First-principles data

| Formula | Symmetry | Case | Method | γ [mJ/(mol K²)] |
|---|---|---|---|---|
| Ti2CuAl2 | I4mm, no. 107 | - | PBEsol+DMFT | 10.685 |
| V3Mo | P4/mmm | - | PBEsol+DMFT | 18.020 |
| PtNi4Cu4 | I4/mmm | (100) surface, 3.8 Å film | PBEsol+DMFT | 152.28 |
| Ca2Ni3As | R-3m, no. 166 | - | PBEsol+DMFT | 9.120 |
| Al3Co4Si4 | I-43m, no. 217 | - | PBEsol+DMFT | 12.20 |
| Hf2Ni2Ga | P4/mbm | - | PBEsol+DMFT | 8.210 |
| ordered Ru2Si0.5Ge0.5 | Pmc2_1, no. 26 | - | PBEsol+DMFT | 7.353 |
| Pt4CoNi | P4/nmm, no. 129 | [110]–[001] shear strain: +1.5% | PBEsol+DMFT | 70.68 |